Simulation summary

Task: estimate the MACE-MPA-0 (a learned potential that was trained on PBE), at its own relaxed structure and not DFT's result for orthorhombic chromous chloride (CrCl₂) in #58.
Answer: formation energy per atom -0.93 eV atom⁻¹
When it is measured, the formation enthalpy is -94.5 kcal/mol (orthorhombic, 298 K).

Task: estimate the r²SCAN result for monoclinic LaY₃N₄ (lanthanum yttrium nitride) in #13 (remark: has imaginary modes).
Answer: electronic part of the relative permittivity (εel) 10.3, real part of the refractive index 3.21, birefringence Δn 0.058, sub-gap reflectivity R 0.275, electronic contribution to the polarizability 22.6 Å³ per formula unit and highest polar longitudinal optical phonon frequency 552 cm-1